DFT results

DFT-r2SCAN gives Sn2Ga3RuY3 (P-62m) a formation energy of -0.70 eV/atom.
DFT-r2SCAN gives the (001) facet of stannite InZn2CuSe4 (outermost layer a half-occupied layer of Zn, subsurface 2 Se) a surface energy of 0.55 J/m2.
HSE06 + spin-orbit coupling predicts that free carriers (electrons) in ScKS2 (R-3m) has a Seebeck coefficient at 600 K (doping 1e+18 per cm³) of -658 μV/K, a Seebeck coefficient at 600 K (doping 1e+19 per cm³) of -460 μV/K, a Seebeck coefficient at 600 K (doping 1e+20 per cm³) of -266 μV/K and a Seebeck coefficient at 600 K (doping 1e+21 per cm³) of -104 μV/K.
r2SCAN+rVV10 with HSE06 band edges gives a N substitutional on S in HgLiCsS2 (Cmme) (at the chemical potential limit most favorable to the defect) a formation energy with Fermi level at valence band top (charge +2) of 2.19 eV, a formation energy with Fermi level at valence band top (charge +1) of 2.43 eV, a formation energy with Fermi level at valence band top (charge 0) of 4.01 eV and a formation energy with Fermi level at valence band top (charge -1) of 6.06 eV.
r2SCAN+rVV10 gives SmCa3Sb3 (Cc) a nearest neighbours (Sm–Sb) of 3.11 Å and a nearest neighbours (Ca–Sb) of 3.14 Å.
r2SCAN+rVV10 gives Cs2Sn2Se5 (C2/c) a volume of 33.2 Å³/atom.
DFT-r2SCAN predicts that Rh3Ge2 (Cmcm) has a mean Bader basin volume (Rh) of 15.9 Å³ and a mean Bader basin volume (Ge) of 12.6 Å³.
HSE12s gives the (11-20) facet of Cd3Mg2S4Se (R3m) (8.2 Å thick film) a calculated band gap of 3.03 eV.
r2SCAN + spin-orbit coupling predicts that electrons in MgCd2O3 (Cmc21) has a Seebeck coefficient at 300 K (doping 1e+18 per cm³) of -308 μV/K, a Seebeck coefficient at 300 K (doping 1e+19 per cm³) of -133 μV/K and a Seebeck coefficient at 300 K (doping 1e+20 per cm³) of -37 μV/K.
DFT-r2SCAN predicts that Al4Cu9La (I4/mcm) has a volume of 14.3 Å³/atom.
DFT-r2SCAN predicts that Sr4O3F2 (C2/m) has an electron effective mass of 0.53 m_e.
r2SCAN with HSE06 band edges predicts that a missing In atom in InMg2AgS4 (I-42m) (remark: further charges may be stable) has a zero phonon line (electron capture at charge +1) of 1.51 eV and a classical barrier to nonradiative capture (electron capture at charge +1) of 0.01 eV.
DFT-r2SCAN predicts that FePdAu (Cmcm) has a resistivity times mean free path along worst axis of 14.3 ×10⁻¹⁶ Ω m² and a spin polarisation of current of 63 %.
r2SCAN+rVV10 predicts that Sn–Sb–Se glass (6 at.% Sn, 59 at.% Sb and 35 at.% Se) (remark: a learned potential made the glass) has a harmonic heat capacity (500 K) of 0.232 J/(g K) and a harmonic heat capacity (600 K) of 0.232 J/(g K).
DFT-r2SCAN gives Mn2Ir5GeB2 (P4/mbm) a quadrupole coupling size (Ge) of 41.4 MHz, a highest NQR line (Ge) of 6.90 MHz, a field gradient Vzz (B) of 0.28 ×10²¹ V/m² and a quadrupole coupling size (B) of 0.278 MHz.
DFT-r2SCAN gives Pd7ScP2 (I4/mmm) a formation energy of -0.70 eV/atom.
HISS+SOC gives the (110) facet of Al3Ni2Ta (P4/mmm) (4.0 Å thick film) a calculated band gap of 0.00 eV.
DFT-HSE06 predicts that O on P's site next to Te on P's site in zinc-blende GaP (F-43m) (remark: the host may rearrange around O_P–Te_P(0)) has a transition level above valence band (+2/0) of 0.83 eV and a transition level below conduction band (+2/0) of 1.40 eV.
DFT-r2SCAN gives the (001) surface of Sc2RuZn2 (I4/mmm) (ending in Zn over Zn) a work function of 4.11 eV.
r2SCAN+rVV10 predicts that Ge–Te–Se glass (35 at.% Ge, 50 at.% Te and 15 at.% Se) (remark: a learned potential made the glass; this method failed its lab check; its conductivities tend to be low) has a Allen-Feldman thermal conductivity at 300 K of 0.142 W/(m K) and a thermal diffusivity at 300 K of 0.115 mm²/s.
DFT-r2SCAN predicts that LiZn5F12 (Cmmm) has a field gradient Vzz (Li) of -0.08 ×10²¹ V/m², a field gradient's asymmetry (Li) of 0.22, a quadrupole coupling size (Li) of 0.081 MHz and a highest NQR line (Li) of 0.041 MHz.
r2SCAN+rVV10 with HSE06 band edges gives P42/mnm FeF2(001) on P-4m2 CdZnTe2(001) [zincblende (100)] a valence offset (film less substrate) of -0.633 eV and a conduction offset (film less substrate) of 1.55 eV.
DFT-r2SCAN gives Fe3Mn (Pmm2) a formation energy of 0.16 eV/atom.
r2SCAN+rVV10 with HSE06 band edges gives the hexagonal BN (0001)/orthorhombic Al4CO4 (110) heterojunction a valence offset (film less substrate) of 0.60 eV and a conduction offset (film less substrate) of 0.91 eV.
DFT (LDA) predicts that Ir4Fe5 (I4/mmm) ([110]–[001] shear strain: +3.6%) (remark: not the ground state) has a density of states within about 0.2 eV of the Fermi level of 1.417 states/eV per atom, a spin polarisation near the Fermi level of 2.01 % and a largest spin moment on one atom of 1.621 μB.
r2SCAN+rVV10 gives GaK2AsI6 (R3) a mean Bader charge (K) of 0.86 e, a mean Bader charge (Ga) of 0.60 e, a mean Bader charge (As) of 0.58 e and a mean Bader charge (I) of -0.49 e.
DFT-HSE06 gives In4Li12Na4GeTe12 (I23) a magnetic moment of 0.00 μB/atom.
DFT-r2SCAN predicts that ZnPt6Ba2P (R-3m) has a field gradient Vzz (Ba) of -6.71 ×10²¹ V/m², a field gradient's asymmetry (Ba) of 0.00, a quadrupole coupling size (Ba) of 38.3 MHz, a highest NQR line (Ba) of 19.1 MHz, a field gradient Vzz (Zn) of -9.52 ×10²¹ V/m² and a field gradient's asymmetry (Zn) of 0.00.
DFT-r2SCAN gives Ba4Sr (I4/m) (remark: elastically unstable) a density of 3.25 g/cm³.
r2SCAN+rVV10 gives Bi4La4O3S8F (I-42m) a states at Fermi level with spin-orbit coupling of 0.15 per eV per atom.
DFT-r2SCAN predicts that Ga12Zn7Mg (R-3) has an electrons per atom (filled shells, Zn 3d) of 9.9, a band centre from the Fermi level (filled shells, Zn 3d) of -7.98 eV, an electrons per atom (filled shells, Ga 4s) of 1.3, a band centre from the Fermi level (filled shells, Ga 4s) of -5.94 eV, an electrons per atom (filled shells, Ga 4p) of 2.3 and a band centre from the Fermi level (filled shells, Ga 4p) of -3.94 eV.
DFT-r2SCAN predicts that GaHgNaF6 (P-31c) has an electron density of states mass of 0.65 m_e, an effective density of conduction states at 300 K of 1.3e+19 per cm³, a distance to the next conduction band of 0.86 eV, a hole mass of 18 m_e, a hole density of states mass of 26 m_e and an effective density of valence states at 300 K of 3.3e+21 per cm³.